Computed values

When Zn2Cd4Se5Te in P3m1 is calculated with r2SCAN, the cell volume (12 atoms) is 333.8 Å³.